Simulation summary

compound	symmetry	theory	remark	result
CsRbGe2Cl6	Pm, monoclinic	SevenNet-0 (machine-learned potential)	-	cell volume 357.0 Å³; number of formula units Z 1
CuCN	R3m, rhombohedral	LDA	doubtful: it relaxed to a cell whose proportions differ from the given one's by over 8%	unit cell volume (hexagonal axes, Z = 3) 116.6 Å³
InAl3N3P	Pm, monoclinic	r²SCAN	-	unit cell volume (8 atoms) 109.7 Å³
In3GaP3Bi	Pmm2, orthorhombic	PET-MAD-S 1.6 (machine-learned potential)	-	cell volume V 213.8 Å³; number of formula units Z 1; volume per atom 26.72 Å³
La16Ni8O33	P-4, tetragonal	r2SCAN+U	-	unit cell volume (Z = 1) 764.4 Å³
Bi3Se4	R-3m	rev-vdW-DF2	-	unit cell volume (hexagonal axes, Z = 3) 611.3 Å³
CuAgCl2	P-4m2	PET-OMAD-S (machine-learned potential)	-	cell volume 86.07 Å³; number of atoms in the cell 4; volume per atom 21.52 Å³
In2AlN2Sb	P-3m1, trigonal	PET-OMat-S (machine-learned potential)	-	unit cell volume (6 atoms) 95.04 Å³
Y2ZnCrO6	P21/c, monoclinic	PBE+U	-	volume of the unit cell (20 atoms) 228.8 Å³; volume per atom 11.44 Å³
LaAg2Au2	Immm, orthorhombic	r²SCAN	-	cell volume (10 atoms) 217.2 Å³; volume per atom 21.72 Å³
PuSi3	Pm-3m, cubic	HSE06	not the ground state	unit-cell volume 66.62 Å³; number of atoms in the cell 4; volume per atom 16.65 Å³
NaO	P-6m2, hexagonal	r²SCAN	-	unit cell volume (4 atoms) 49.67 Å³; volume per atom 12.42 Å³
KNO2	P21/c, monoclinic	r2SCAN+rVV10	-	unit-cell volume (16 atoms) 244.5 Å³
Na4UO5	I4/m, tetragonal	r²SCAN	-	unit cell volume 259.6 Å³; number of atoms in the cell 20
ordered In0.8Ga0.2As	R3m, rhombohedral	PET-MAD-S 1.6 (machine-learned potential)	-	volume of the unit cell (hexagonal axes) 819.8 Å³; number of atoms in the cell 30
rhombohedral FeF3	R-3c, rhombohedral	HSE06	-	unit cell volume (hexagonal axes, Z = 6) 335.8 Å³
ordered AlP0.25As0.75	Pmm2, orthorhombic	PBEsol+D3(BJ)	-	conventional cell volume 173.6 Å³; number of atoms in the cell 8
Pb2HgS3	C2/m	PBEsol	-	volume of the conventional unit cell 293.6 Å³; number of atoms in the cell 12; volume per atom 24.47 Å³
Ge3C3Sb2	P-1, triclinic	r2SCAN+rVV10	-	cell volume 665.6 Å³; number of atoms in the cell 32
Ba3NF3	P21/m	r²SCAN	-	volume of the conventional unit cell (Z = 2) 319.2 Å³
CdHgZn2S4	P-42m, tetragonal	HSE06	-	cell volume V 181.4 Å³; number of formula units Z 1
RbNa2NbO4	I-42m, tetragonal	PBEsol	-	cell volume V 266.9 Å³; number of formula units Z 2
KZn4Sb3	P4/mmm	MACE-MPA-0 (machine-learned potential)	-	cell volume 218.2 Å³; number of atoms in the cell 8
FeAlO3	C2/m, monoclinic	r2SCAN+U	-	cell volume V 208.2 Å³; number of formula units Z 4
ordered AlP0.75Sb0.25	Cm, monoclinic	PET-OMat-S (machine-learned potential)	-	cell volume (16 atoms) 366.4 Å³
AlIn2Ga3N6	C2/m, monoclinic	r2SCAN+D3(BJ)	-	volume of the unit cell (24 atoms) 245.3 Å³
Sn	Fmmm	optB88-vdW	-	cell volume 112.8 Å³; number of atoms in the cell 4; volume per atom 28.19 Å³
Mo6N	P-31m, trigonal	r²SCAN	-	conventional cell volume 100.2 Å³; number of atoms in the cell 7
MoCo3Si4	R3, rhombohedral	HSE06	-	cell volume V (hexagonal axes) 280.1 Å³; number of atoms in the cell 24
Ga3PAs2	I-4m2, tetragonal	PET-OMat-S+D3(BJ) (machine-learned potential)	-	unit-cell volume 263.7 Å³; number of atoms in the cell 12
wurtzite CdS	P63mc	r²SCAN	-	volume of the conventional unit cell (Z = 2) 101.3 Å³
V3Pd6Cu2Ag	Cmmm, orthorhombic	r²SCAN	-	volume of the unit cell (Z = 2) 339.1 Å³